r²SCAN shifted to the HSE06 gap gives RbCuCdO2 [P2/c] a n∞ of 1.98, an ion-clamped dielectric constant of 3.92, a RI at 589 nm of 2.07, a Δn(λ → ∞) of 0.184, a Δn at 589 nm of 0.226 and a V-number of 15.